Simulation summary

## Au₂O₃Sn (P2₁2₁2₁, no. 19)
HSE results
theoretical least direct gap: 1.02 eV